Within hybrid DFT (HSE06), tetragonal potassium thallium aluminum oxide K2TlAlO4 (#82) is found to have a theoretical bandgap energy of 3.34 eV.
a CoAl(110) (Pm-3m)/Cr(110) (Im-3m) junction was studied in r2SCAN+rVV10, where its shortest distance across the interface equals 2.53 Å.
Within r2SCAN+rVV10, CuPdZnGa (F-43m) is found to have an E_form of -0.35 eV atom⁻¹.
Within r2SCAN shifted to the HSE06 gap+SOC, FrPbBi (Imm2) is found to have a theoretical absorption onset energy minus bandgap of 0.29 eV, an E_onset (direct absorption, α = 10/μm) of 1.24 eV, a direct-transition absorption coefficient α(589 nm) of 56 per μm and an ideal solar conversion efficiency of a 0.5 micron thick PV cell without phonon-assisted absorption of 18.4 %.
triclinic lanthanum vanadium nitride La6VN (#2) was studied in DFT (r2SCAN), where its mass density equals 6.01 g/cm^3, its cohesive energy per atom equals 4.41 eV atom⁻¹ and its density of states at the Fermi level equals 1.01 per eV per atom.
Within DFT (r2SCAN), tetragonal AgCuCdSiS4 (#82) is found to have an elastic tensor component C16 of -1.0 GPa.
Within r2SCAN+rVV10, monoclinic PaOBr (#12) is found to have a 4p-projected electron count per Br site in the occupied bands of 5.2 and a centroid of the occupied Br 4p PDOS (E_VBM = 0) of -4.81 eV.
Within r2SCAN+rVV10, a RuO2(110) (P42/mnm)/CrB4(100) (Pnnm) junction is found to have an interfacial work of separation of 3.80 J/m², a shortest distance across the interface of 1.42 Å and a contact potential difference Φ(RuO2) − Φ(CrB4) of 1.72 eV.
monoclinic hafnium zirconium chloride HfZrCl8 (#3) was studied in r2SCAN+rVV10, where its mass density equals 3.41 g/cm^3, its formation energy ΔEcp relative to the most competing phases equals 0 meV/atom and its cohesive energy per atom equals 4.48 eV atom⁻¹.
Within DFT (LDA), tetragonal Pd-Ni-Al compound PdNi2Al (#123) (at a pressure of 7.5 GPa) is found to have an electronic DOS in a window of about ±0.2 eV centered on the Fermi energy of 1.099 states/eV per atom, a mean Fermi velocity ⟨vF⟩ of 2.386 10⁵ m/s and a highest spin moment of any atom of 0.000 μB.
The N_O defect in monoclinic Zn4O(AsO4)2 (#14) (Wyckoff position 4e (0.28, 0.18, 0.15), at the chemical potential limit most favorable to the defect) was studied in r2SCAN with HSE06 band edges, where its formation energy (EF = Eg/2) equals 3.58 eV.
Within DFT (r2SCAN), tetragonal Mg-Pd-Cu compound MgPd2Cu (#139) is found to have an ε″ (interband, 3 eV) of 9.6 and an ε″ (interband, 5 eV) of 5.6.
Within r2SCAN with HSE06 band edges, CaAl2 on InAlAs2(001) (remark: this method failed its lab check) is found to have a Schottky barrier to the conduction band of 0.16 eV and a Schottky barrier to the valence band of 1.20 eV.
the orthorhombic La-In compound La3In2 (010) surface (#71) (d_slab = 11.1 Å) was studied in mBEEF, where its electronic DOS in a window of about ±0.2 eV centered on the Fermi energy equals 1.084 states/eV per atom.
triclinic Cr4Si4O13 (#2) was studied in r2SCAN+U shifted to the HSE06 gap, where its n∞ equals 1.85, its ε_inf equals 3.44, its real part of the complex refractive index at 589 nm equals 1.92, its double refraction at long wavelengths equals 0.129, its birefringence at a wavelength of 589 nm equals 0.224 and its Abbe no. equals 8.7.
Within DFT (r2SCAN), monoclinic Sc6As2PS3 (#12) is found to have a DOS at EF of 0.37 per eV per atom.
Within DFT (r2SCAN), tetragonal Mg2Rh5B2Sb (#127) is found to have a ρλ along the worst axis of 34.1 ×10⁻¹⁶ Ω m².
Within r2SCAN+DMFT at 600 K, paramagnetic, with an assumed rate for phonons, orthorhombic manganese iridium oxide MnIrO4 (#65) (double counting: following, bands: r2scan, kelvin: 600) (remark: with mostly assumed scattering) is found to have an electrical resistivity at 600 K from dynamical mean-field theory of 205 μΩ·cm and a thermoelectric power calculated within DMFT at 600 K of -4 uV/K.
Within r2SCAN shifted to the HSE06 gap, hexagonal cesium technetium hydride Cs2TcH9 (#189) is found to have an E_onset (direct absorption, α = 1/μm) of 5.87 eV, a theoretical absorption onset energy minus bandgap of 0.13 eV, an E_onset (direct absorption, α = 10/μm) of 6.05 eV, a direct-transition absorption coefficient α(589 nm) of 0.00 per μm and an ideal solar conversion efficiency of a 0.5 micron thick PV cell without phonon-assisted absorption of 0.0 %.
Within DFT (r2SCAN), monoclinic K6SrSi4O12 (#12) is found to have a rigidity modulus of 22 GPa and a modulus of elasticity in tension of 56 GPa.
tetragonal CuGa3As2Se2 (#115) was studied in DFT (LDA), where its Hill-averaged shear modulus GH equals 36.88 GPa, its E_VRH equals 94.80 GPa, its single-crystal elastic constant C11 equals 129.5 GPa, its single-crystal elastic constant C12 equals 34.33 GPa, its single-crystal elastic constant C13 equals 57.05 GPa and its single-crystal elastic constant C33 equals 106.7 GPa.
Within r2SCAN+rVV10, orthorhombic rubidium thulium magnesium telluride RbTmMgTe3 (#63) (remark: 4f levels left out) is found to have a theoretical min. direct gap of 2.12 eV, a theoretical Eg (with SOC) of 1.77 eV and a theoretical SOC-corrected minimum direct gap of 1.86 eV.
Within r2SCAN+rVV10, orthorhombic yttrium hafnium sulfide Y2HfS5 (#63) is found to have a c-axis hole effective mass of 0.32 m_0, an effective mass of holes in the b direction of 1.4 m_0 and a hole effective mass along the a axis of 7.7 m_0.
orthorhombic Ba(ClO4)2 (#70) was studied in hybrid DFT (HSE06), where its theoretical bandgap energy equals 8.01 eV.